According to DFT-r2SCAN, silver copper selenide (AgCuSe) (No. 63) has an electron density-of-states effective mass of 0.49 m₀, a NC (300 K) of 8.7e+18 per cm³, an E_CB2 − E_CB1 of 0.69 eV, an effective mass (holes) of 0.41 m₀, a hole DOS mass mdh of 0.70 m₀ and an effective density of states for holes at T = 300 K of 1.5e+19 per cm³.
According to DFT-r2SCAN, gallium aluminum arsenide (GaAlAs₂) (No. 11) has a shear sound speed (polycrystalline) of 3.122 km/s and a Debye temperature ΘD from the average sound velocity of 360.5 K.
According to DFT-r2SCAN, scandium cobalt germanide (ScCoGe) (No. 62) (remark: without LO-TO splitting) has a highest phonon wavenumber at q = 0 (without LO–TO splitting) of 296 cm^-1.
At the DFT-r2SCAN level, Al1 N3 Si1 Sr1 (No. 4) shows a mean atomic volume of 12 Å3/atom.